DFT results

orthorhombic Cl<sub>2</sub>O<sub>3</sub>Os<sub>2</sub> [Pmmm, orthorhombic] / r2SCAN / net magnetisation per formula unit: 0.00 μB
monoclinic Pt-Ni-Pd compound Pt<sub>10</sub>NiPd [P2/m, monoclinic] / mBEEF (remark: another spin order may be lower) / net magnetic moment: 1.53 μB/formula unit
FeGe2 [I4/mcm] / PBE0 (remark: in its own antiferromagnetic order) / magnetic moment per formula unit: 0.00 μB
tetragonal Sc-Zr-Co compound ScZr<sub>2</sub>Co<sub>2</sub> [P4/mbm, tetragonal] / r2SCAN / magnetic moment per formula unit: 0.00 μB
orthorhombic Ta-Fe-Co-Pt compound Ta<sub>2</sub>FeCoPt<sub>4</sub> [Cmmm, orthorhombic] / LDA (remark: another spin order may be lower) / net moment per formula unit: 3.11 μB
rhombohedral La<sub>3</sub>Cu<sub>3</sub>MnO<sub>7</sub> (lanthanum copper manganese oxide) [R3m, rhombohedral] / r2SCAN+U / total spin moment per formula unit: 0.00 μB
orthorhombic RaNb<sub>2</sub>O<sub>6</sub> (radium niobium oxide) [C222<sub>1</sub>, orthorhombic] / r2SCAN / magnetic moment per formula unit: 0.00 μB
trigonal Mg-Ni-Pd-Sn compound MgNiPdSn<sub>2</sub> [P3m1, trigonal] / r2SCAN / net magnetic moment: 0.00 μB per formula unit
tetragonal Ca-Ni-Ga compound CaNiGa [P4/nmm, tetragonal] / r2SCAN / magnetic moment: 0.00 μB/formula unit
orthorhombic Zr-Re-Os compound Zr<sub>2</sub>Re<sub>4</sub>Os<sub>3</sub> [Immm, orthorhombic] / r2SCAN / magnetic moment: 0.00 μB per formula unit
orthorhombic VOsB<sub>4</sub> (vanadium osmium boride) [Pmma, orthorhombic] / r2SCAN / net magnetic moment: 0.00 μB/formula unit
triclinic Cd<sub>8</sub>Mg<sub>8</sub>O<sub>15</sub>S [P1, triclinic] / r2SCANh / total spin moment: 0.00 μB/formula unit
orthorhombic Mg-Ru-Al compound MgRuAl [Pmmm, orthorhombic] / r2SCAN / net magnetic moment: 0.31 μB/formula unit
orthorhombic TiMn<sub>3</sub>Ag<sub>2</sub>O<sub>8</sub> (titanium manganese silver oxide) [Cmc2<sub>1</sub>, orthorhombic] / PBE+U (remark: another spin order may be lower) / magnetic moment: 11.00 μB per formula unit
Ca2PtAu [Fm-3m] / r2SCAN / net magnetic moment: 0.00 μB per formula unit
cubic Cu<sub>3</sub>Ge<sub>3</sub>P<sub>6</sub>Sn<sub>2</sub> [I-43m, cubic] / HSE06 / total spin moment: 0.00 μB/formula unit
monoclinic BaEuS<sub>4</sub>Si [P2<sub>1</sub>/m, monoclinic] / r2SCAN+rVV10 / net magnetisation per formula unit: 7.0 μB
triclinic Na<sub>4</sub>WO<sub>5</sub> (sodium tungsten oxide) [P-1, triclinic] / PBE / net moment per formula unit: 0.00 μB
cubic AgAsBr<sub>6</sub>K<sub>2</sub> [Fm-3m, cubic] / r2SCAN+rVV10 / total spin moment: 0.00 μB per formula unit
hexagonal La-Mg-Hg compound LaMgHg [P-62m, hexagonal] / r2SCAN / magnetic moment: 0.00 μB/formula unit
monoclinic Pb<sub>2</sub>FeBiO<sub>6</sub> (lead iron bismuth oxide) [C2/m, monoclinic] / r2SCAN (remark: not the ground state) / net magnetic moment: 3.01 μB/formula unit
skutterudite PrRu4P12 / vdW-DF3-opt2 (remark: 4f moments left out) / total magnetic moment per formula unit: 0.00 μB
triclinic ClCuF<sub>2</sub> [P-1, triclinic] / r2SCAN+rVV10 / total magnetic moment per formula unit: 1.0 μB
hexagonal U-Fe-Ga compound UFeGa [P-62m, hexagonal] / PBEsol+SOC / total magnetic moment: 0.36 μB/formula unit
rhombohedral LaRu<sub>2</sub>FeO<sub>6</sub> (lanthanum ruthenium iron oxide) [R3, rhombohedral] / HSE06 (remark: doubtful; another spin order may be lower) / total magnetic moment: 3.0 μB/formula unit
Eu3In2P4 [Pnnm] / HSE06+D3 / total spin moment: 21.00 μB/formula unit
SrLa7 [Immm] / r2SCAN / total magnetic moment per formula unit: 0.00 μB
FeCoPd2Ni5 [Cm] / rMS-RPBEl (remark: another spin order may be lower) / total spin moment: 8.97 μB per formula unit
double perovskite AlO<sub>6</sub>SbSr<sub>2</sub> / r2SCAN / total spin moment: 0.00 μB per formula unit
tetragonal BrCdCl<sub>2</sub>Rb [P4/mbm, tetragonal] / r2SCAN+rVV10 / magnetic moment: 0.00 μB per formula unit
AlTiN2 [P4/nmm] / r2SCAN+rVV10 / magnetic moment: 0.00 μB per formula unit
cubic TaTc<sub>2</sub>Ge (tantalum technetium germanide) [Fm-3m, cubic] / r2SCAN / magnetic moment: 0.00 μB/formula unit